Computed values

Task: estimate the r²SCAN result for NbGe in Cmcm.
Answer: Drude plasma energy ħΩ_p 2.72 eV, √⟨v_F²⟩ 3.45 ×10⁵ m/s, bulk resistivity × electron mean free path 24.8 ×10⁻¹⁶ Ω m², minimum plasma frequency 1.93 eV, maximum plasma frequency 3.27 eV and resistivity–mean free path product along the best axis 16.7 ×10⁻¹⁶ Ω m²

Task: estimate the r²SCAN result for Mg2NiSn2 in I41/amd.
Answer: Drude plasma energy ħΩ_p 5.63 eV, √⟨v_F²⟩ 7.72 ×10⁵ m/s, bulk resistivity × electron mean free path 12.7 ×10⁻¹⁶ Ω m², minimum plasma frequency 3.92 eV, maximum plasma frequency 6.31 eV and resistivity–mean free path product along the best axis 10.4 ×10⁻¹⁶ Ω m²

Task: estimate the r²SCAN result for Ni2RhGe in P21.
Answer: Drude plasma energy ħΩ_p 2.67 eV, √⟨v_F²⟩ 1.99 ×10⁵ m/s, bulk resistivity × electron mean free path 16.1 ×10⁻¹⁶ Ω m², minimum plasma frequency 2.38 eV, maximum plasma frequency 3.06 eV and resistivity–mean free path product along the best axis 13.6 ×10⁻¹⁶ Ω m²

Q: What does r²SCAN give for La₄Sn₂O in P2₁/m?
A: The Drude plasma energy ħΩ_p is 1.13 eV, the √⟨v_F²⟩ is 2.05 ×10⁵ m/s, the bulk resistivity × electron mean free path is 85.0 ×10⁻¹⁶ Ω m², the minimum plasma frequency is 0.93 eV, the maximum plasma frequency is 1.37 eV and the resistivity–mean free path product along the best axis is 60.6 ×10⁻¹⁶ Ω m².

Q: What does r²SCAN give for Co2Ni9Zn in P4/mmm?
A: The Drude plasma energy ħΩ_p is 5.91 eV, the √⟨v_F²⟩ is 4.42 ×10⁵ m/s, the bulk resistivity × electron mean free path is 8.17 ×10⁻¹⁶ Ω m², the minimum plasma frequency is 5.53 eV, the maximum plasma frequency is 6.09 eV and the resistivity–mean free path product along the best axis is 7.22 ×10⁻¹⁶ Ω m².

Q: What does r²SCAN give for distrontium iridium tetroxide (Sr₂IrO₄) in I4/mmm?
A: The Drude plasma energy ħΩ_p is 2.67 eV, the √⟨v_F²⟩ is 3.52 ×10⁵ m/s, the bulk resistivity × electron mean free path is 26.0 ×10⁻¹⁶ Ω m², the minimum plasma frequency is 0.20 eV, the maximum plasma frequency is 3.27 eV and the resistivity–mean free path product along the best axis is 17.4 ×10⁻¹⁶ Ω m².

Q: What does r2SCAN+rVV10 give for calcium diantimonide (CaSb₂) in Cmcm?
A: The Drude plasma energy ħΩ_p is 4.53 eV, the √⟨v_F²⟩ is 9.52 ×10⁵ m/s, the bulk resistivity × electron mean free path is 26.5 ×10⁻¹⁶ Ω m², the minimum plasma frequency is 1.57 eV, the maximum plasma frequency is 5.92 eV and the resistivity–mean free path product along the best axis is 18.0 ×10⁻¹⁶ Ω m².

Task: estimate the r²SCAN result for MgPdCuZn in F4̄3m.
Answer: Drude plasma energy ħΩ_p 8.67 eV, √⟨v_F²⟩ 11.6 ×10⁵ m/s and bulk resistivity × electron mean free path 7.64 ×10⁻¹⁶ Ω m²

Q: What does r²SCAN give for Ti6RuRh5 in Immm?
A: The Drude plasma energy ħΩ_p is 3.28 eV, the √⟨v_F²⟩ is 2.70 ×10⁵ m/s, the bulk resistivity × electron mean free path is 13.6 ×10⁻¹⁶ Ω m², the minimum plasma frequency is 3.18 eV, the maximum plasma frequency is 3.33 eV and the resistivity–mean free path product along the best axis is 13.1 ×10⁻¹⁶ Ω m².

Q: What does r²SCAN give for La₂Ir₃Pd₂B₄ in Fmmm?
A: The Drude plasma energy ħΩ_p is 3.08 eV, the √⟨v_F²⟩ is 3.66 ×10⁵ m/s, the bulk resistivity × electron mean free path is 20.6 ×10⁻¹⁶ Ω m², the minimum plasma frequency is 2.50 eV, the maximum plasma frequency is 3.49 eV and the resistivity–mean free path product along the best axis is 16.3 ×10⁻¹⁶ Ω m².

Task: estimate the r²SCAN result for Nb₂Cr₄Ge₃C₃ in C2/c.
Answer: Drude plasma energy ħΩ_p 1.63 eV, √⟨v_F²⟩ 1.54 ×10⁵ m/s, bulk resistivity × electron mean free path 31.5 ×10⁻¹⁶ Ω m², minimum plasma frequency 1.58 eV, maximum plasma frequency 1.71 eV and resistivity–mean free path product along the best axis 29.8 ×10⁻¹⁶ Ω m²

Q: What does r²SCAN give for V12ZnGe3 in Pmmm?
A: The Drude plasma energy ħΩ_p is 1.84 eV, the √⟨v_F²⟩ is 1.32 ×10⁵ m/s, the bulk resistivity × electron mean free path is 21.1 ×10⁻¹⁶ Ω m², the minimum plasma frequency is 1.67 eV, the maximum plasma frequency is 2.05 eV and the resistivity–mean free path product along the best axis is 18.0 ×10⁻¹⁶ Ω m².

Task: estimate the r2SCAN+rVV10 result for Sb₄As₃ in R3̄m.
Answer: Drude plasma energy ħΩ_p 2.07 eV, √⟨v_F²⟩ 6.81 ×10⁵ m/s, bulk resistivity × electron mean free path 83.7 ×10⁻¹⁶ Ω m², minimum plasma frequency 2.01 eV, maximum plasma frequency 2.18 eV and resistivity–mean free path product along the best axis 75.2 ×10⁻¹⁶ Ω m²

Task: estimate the r2SCAN+rVV10 result for Y₄Ni₃Bi₈ in P4̄m2.
Answer: Drude plasma energy ħΩ_p 3.94 eV, √⟨v_F²⟩ 5.29 ×10⁵ m/s, bulk resistivity × electron mean free path 18.8 ×10⁻¹⁶ Ω m², minimum plasma frequency 1.61 eV, maximum plasma frequency 4.69 eV and resistivity–mean free path product along the best axis 13.5 ×10⁻¹⁶ Ω m²

Task: estimate the r²SCAN result for Ti4N3 in Cmmm.
Answer: Drude plasma energy ħΩ_p 3.97 eV, √⟨v_F²⟩ 3.54 ×10⁵ m/s, bulk resistivity × electron mean free path 12.3 ×10⁻¹⁶ Ω m², minimum plasma frequency 3.50 eV, maximum plasma frequency 4.23 eV and resistivity–mean free path product along the best axis 11.5 ×10⁻¹⁶ Ω m²

Q: What does r²SCAN give for Hf2WMn3 in R-3m?
A: The Drude plasma energy ħΩ_p is 3.64 eV, the √⟨v_F²⟩ is 4.37 ×10⁵ m/s, the bulk resistivity × electron mean free path is 17.0 ×10⁻¹⁶ Ω m², the minimum plasma frequency is 3.25 eV, the maximum plasma frequency is 4.31 eV and the resistivity–mean free path product along the best axis is 12.4 ×10⁻¹⁶ Ω m².

Q: What does r²SCAN give for Ti₃PtGa₂ in P4/mmm?
A: The Drude plasma energy ħΩ_p is 3.66 eV, the √⟨v_F²⟩ is 4.16 ×10⁵ m/s, the bulk resistivity × electron mean free path is 16.1 ×10⁻¹⁶ Ω m², the minimum plasma frequency is 2.33 eV, the maximum plasma frequency is 4.16 eV and the resistivity–mean free path product along the best axis is 12.9 ×10⁻¹⁶ Ω m².

Q: What does r²SCAN give for EuLuPd₂ in P4/mmm?
A: The Drude plasma energy ħΩ_p is 4.76 eV, the √⟨v_F²⟩ is 5.91 ×10⁵ m/s, the bulk resistivity × electron mean free path is 13.9 ×10⁻¹⁶ Ω m², the minimum plasma frequency is 4.51 eV, the maximum plasma frequency is 4.88 eV and the resistivity–mean free path product along the best axis is 13.4 ×10⁻¹⁶ Ω m².

Task: estimate the r²SCAN result for YSc₂Cu₄Si₄ in Immm.
Answer: Drude plasma energy ħΩ_p 3.13 eV, √⟨v_F²⟩ 5.28 ×10⁵ m/s, bulk resistivity × electron mean free path 28.7 ×10⁻¹⁶ Ω m², minimum plasma frequency 2.43 eV, maximum plasma frequency 3.69 eV and resistivity–mean free path product along the best axis 22.6 ×10⁻¹⁶ Ω m²

Task: estimate the r²SCAN result for CoPdGa₂ in P4/mmm.
Answer: Drude plasma energy ħΩ_p 6.13 eV, √⟨v_F²⟩ 7.84 ×10⁵ m/s, bulk resistivity × electron mean free path 10.9 ×10⁻¹⁶ Ω m², minimum plasma frequency 5.43 eV, maximum plasma frequency 6.44 eV and resistivity–mean free path product along the best axis 9.76 ×10⁻¹⁶ Ω m²

Task: estimate the r²SCAN result for Rh₅ZnB₂ in Immm.
Answer: Drude plasma energy ħΩ_p 5.01 eV, √⟨v_F²⟩ 4.17 ×10⁵ m/s, bulk resistivity × electron mean free path 8.69 ×10⁻¹⁶ Ω m², minimum plasma frequency 3.78 eV, maximum plasma frequency 6.18 eV and resistivity–mean free path product along the best axis 5.68 ×10⁻¹⁶ Ω m²

Task: estimate the r²SCAN result for Ba2PtSn in P21/m.
Answer: Drude plasma energy ħΩ_p 0.70 eV, √⟨v_F²⟩ 2.62 ×10⁵ m/s, bulk resistivity × electron mean free path 333 ×10⁻¹⁶ Ω m², minimum plasma frequency 0.35 eV, maximum plasma frequency 1.06 eV and resistivity–mean free path product along the best axis 167 ×10⁻¹⁶ Ω m²

Q: What does r2SCAN+rVV10 give for AcPdSb in P6₃/mmc?
A: The Drude plasma energy ħΩ_p is 1.33 eV, the √⟨v_F²⟩ is 3.90 ×10⁵ m/s, the bulk resistivity × electron mean free path is 127 ×10⁻¹⁶ Ω m², the minimum plasma frequency is 0.70 eV, the maximum plasma frequency is 1.55 eV and the resistivity–mean free path product along the best axis is 97.4 ×10⁻¹⁶ Ω m².

Q: What does r²SCAN give for CaLa₆Mg₂ in C2/m?
A: The Drude plasma energy ħΩ_p is 2.27 eV, the √⟨v_F²⟩ is 2.84 ×10⁵ m/s, the bulk resistivity × electron mean free path is 29.0 ×10⁻¹⁶ Ω m², the minimum plasma frequency is 1.88 eV, the maximum plasma frequency is 2.45 eV and the resistivity–mean free path product along the best axis is 25.2 ×10⁻¹⁶ Ω m².

Q: What does r²SCAN give for Ti₃W in Fm3̄m?
A: The Drude plasma energy ħΩ_p is 6.08 eV, the √⟨v_F²⟩ is 4.10 ×10⁵ m/s, the bulk resistivity × electron mean free path is 5.87 ×10⁻¹⁶ Ω m² and the degree of spin polarization of the current is 39 %.

Task: estimate the r²SCAN result for LaSc₃Pt₂ in Pmc2₁.
Answer: Drude plasma energy ħΩ_p 1.72 eV, √⟨v_F²⟩ 2.11 ×10⁵ m/s, bulk resistivity × electron mean free path 37.8 ×10⁻¹⁶ Ω m², minimum plasma frequency 1.48 eV, maximum plasma frequency 2.06 eV and resistivity–mean free path product along the best axis 28.0 ×10⁻¹⁶ Ω m²

Task: estimate the r2SCAN+rVV10 result for Sr₃InO in C2/m.
Answer: Drude plasma energy ħΩ_p 2.39 eV, √⟨v_F²⟩ 4.15 ×10⁵ m/s, bulk resistivity × electron mean free path 39.1 ×10⁻¹⁶ Ω m², minimum plasma frequency 1.63 eV, maximum plasma frequency 3.15 eV and resistivity–mean free path product along the best axis 25.5 ×10⁻¹⁶ Ω m²

Task: estimate the r²SCAN result for ScZr2P3 in Pnma.
Answer: Drude plasma energy ħΩ_p 4.85 eV, √⟨v_F²⟩ 6.69 ×10⁵ m/s, bulk resistivity × electron mean free path 14.8 ×10⁻¹⁶ Ω m², minimum plasma frequency 4.31 eV, maximum plasma frequency 5.46 eV and resistivity–mean free path product along the best axis 11.8 ×10⁻¹⁶ Ω m²

Q: What does r²SCAN give for NbSn in Cmcm?
A: The Drude plasma energy ħΩ_p is 2.75 eV, the √⟨v_F²⟩ is 3.57 ×10⁵ m/s, the bulk resistivity × electron mean free path is 24.5 ×10⁻¹⁶ Ω m², the minimum plasma frequency is 1.57 eV, the maximum plasma frequency is 3.58 eV and the resistivity–mean free path product along the best axis is 14.0 ×10⁻¹⁶ Ω m².

Q: What does r²SCAN give for Nb₂Al₃ in Fdd2?
A: The Drude plasma energy ħΩ_p is 3.24 eV, the √⟨v_F²⟩ is 3.54 ×10⁵ m/s, the bulk resistivity × electron mean free path is 17.3 ×10⁻¹⁶ Ω m², the minimum plasma frequency is 3.00 eV, the maximum plasma frequency is 3.44 eV and the resistivity–mean free path product along the best axis is 15.6 ×10⁻¹⁶ Ω m².

Task: estimate the r²SCAN result for Ba4AgTi3O12 in Im-3m.
Answer: Drude plasma energy ħΩ_p 2.61 eV, √⟨v_F²⟩ 4.50 ×10⁵ m/s and bulk resistivity × electron mean free path 34.6 ×10⁻¹⁶ Ω m²

Q: What does r²SCAN give for Ca₃AgIn₃ in C2/m?
A: The Drude plasma energy ħΩ_p is 3.70 eV, the √⟨v_F²⟩ is 5.61 ×10⁵ m/s, the bulk resistivity × electron mean free path is 21.9 ×10⁻¹⁶ Ω m², the minimum plasma frequency is 2.04 eV, the maximum plasma frequency is 5.41 eV and the resistivity–mean free path product along the best axis is 11.2 ×10⁻¹⁶ Ω m².